First-principles data

compound & space group & theory & size of the longitudinal piezoelectric coefficient d along c [pC/N] \\
\hline
AlIn$_{2}$N$_{3}$ & #36 & r2SCAN, for one domain at 0 K & 7.4 \\
Gd3ScO6 & Cmc21 & r2SCAN+rVV10, for one domain at 0 K & 0.1 \\